First-principles data

According to r2SCAN, Zr5Mn4Fe (P4/mmm) has a real part of the relative permittivity at 633 nm of -1.2 and an imaginary part of the dielectric function at 633 nm of 12. At the r2SCAN+rVV10 level, Y2SnSe4 (Fd-3m) shows a shear modulus of 5.5 GPa, a modulus of elasticity in tension of 16.0 GPa, a ν of 0.45, a density of 4.74 g/cm3, a bulk modulus −V(∂P/∂V) of 50.7 GPa and a universal anisotropy index A^U of 0.01.